Computed values

| crystal | space group | system | observed | method | remark | result |
|---|---|---|---|---|---|---|
| CaZrN2 | R-3m | - | - | r²SCAN | - | nearest neighbours (Zr–N) 2.26 Å; nearest neighbours (Ca–N) 2.49 Å |
| 6R-tantalum diselenide | - | - | a = 3.46, c = 37.9 Å (6R, phase reported at Ta excess x 0.03-0.25) | r2SCAN+rVV10 | - | lattice constant a 3.469 Å; lattice constant c 38.02 Å |
| Ti4GaC3 | P63/mmc | - | - | r²SCAN | - | bulk modulus 187 GPa |
| Pt$_{8}$V | I4/mmm | titanium replacing platinum (next to 10 Pt and 2 V), site fraction 1/24 | - | r²SCAN | - | density of states within about 0.4 eV of the Fermi level 0.839 states/eV per atom; spin polarisation near the Fermi level 9.27 %; net spin moment of the cell 1.834 μB; largest spin moment on one atom 1.154 μB |
| CaO2 | I4/mmm | - | - | r²SCAN | - | mean electronic permittivity 3.20 |
| CrAsTe4 | P2/m | - | - | r2SCAN+rVV10 | - | quadrupole coupling size (As) 20.3 MHz; highest NQR line (As) 10.3 MHz |
| K2PtC2 | P-3m1 | - | - | HSE06 + spin-orbit coupling | - | undoped conductivity over relaxation time (a, 900 K) 0.0023 ×10¹⁸ per Ω m s; undoped conductivity over relaxation time (c, 900 K) 0.023 ×10¹⁸ per Ω m s |
| NbTa$_{2}$Sb | P4$_{2}$/mmc | - | - | PET-MAD-S 1.6 (machine-learned potential) | - | lowest optical phonon at the zone centre (negative if imaginary) 75.93 cm⁻¹ |
| monoclinic hafnium oxide | - | defect pair of calcium replacing hafnium and niobium replacing hafnium | - | HSE06 | the host may rearrange around Ca_Hf–Nb_Hf(+1) | transition level above valence band (+1/-1) 0.96 eV; transition level below conduction band (+1/-1) 4.73 eV |
| cubic Pt (111)/hexagonal ZnS (0001)A [4H polytype] | - | - | - | r2SCAN+rVV10 | this method failed a lab check: work of separation | work of separation 2.24 J/m² |
| holmium(III) selenide (Ho$_{2}$Se$_{3}$) | Fddd | at T = 300 K | - | r2SCAN+rVV10 | - | frequency below which heat is carried (50%) 33 cm-1; frequency below which heat is carried (90%) 77 cm-1 |
| HfTiSSe3 | P3m1 | As substituting for Se (site 6 of 6), 1 in 18 | - | r2SCAN+D3(BJ) | - | lattice constant a 3.612 Å; lattice constant c 23.91 Å; mean distance from the doped site to its 3 nearest neighbours 2.629 Å; change in volume per atom -1.220 % |
| AlN/In$_{0.0625}$Al$_{0.6875}$Ga$_{0.25}$N heterojunction on a (10$\bar{1}$0) AlN substrate | - | - | - | HSE06 + spin-orbit coupling | this method failed a lab check: barrier for holes | hole barrier from the first layer into the second -0.469 eV |
| Sn$_{4}$ZnAg$_{3}$Ba$_{2}$ | P$\bar{4}$m2 | - | - | r²SCAN | - | nearest neighbours (Ag–Sn) 2.78 Å; nearest neighbours (Zn–Sn) 2.80 Å; nearest neighbours (Ba–Sn) 3.63 Å |
| Ga3AlN4 | I-42m | - | - | HSE06 | - | energy of formation -0.78 eV per atom |
| Au$_{2}$BeSiTe$_{4}$ | I$\bar{4}$2m | - | - | r²SCAN | - | density 7.043 g/cm³; mean distance to the nearest neighbour 2.570 Å; lattice constant a 5.929 Å; lattice constant c 12.63 Å; mean distance from the Au site to its 4 nearest neighbours 2.706 Å |